First-principles data

| compound | symmetry | method | lowest optical phonon at Γ (negative if imaginary) by r2SCAN+U [cm⁻¹] | highest phonon at Γ without the LO shift by r2SCAN+U [cm⁻¹] | lowest phonon among the waves that double the cell (negative if imaginary) by r2SCAN+U [cm⁻¹] | most imaginary phonon (negative, or 0 if there is none) by r2SCAN+U [cm⁻¹] | top of the phonon spectrum by r2SCAN+U [cm⁻¹] | mean phonon frequency by r2SCAN+U [cm⁻¹] |
|---|---|---|---|---|---|---|---|---|
| triclinic Li₃WO₄ | P1̄, no. 2 | r²SCAN+U, harmonic | 123 | 813 | 57 | 0 | 847 | 387 |